Computed values

Ta₂₄Os₅Ir₃ (Im-3) was studied in DFT-PBEsol, where its volume of the conventional unit cell equals 1069 Å³, its number of formula units Z equals 2 and its volume per atom equals 16.71 Å³.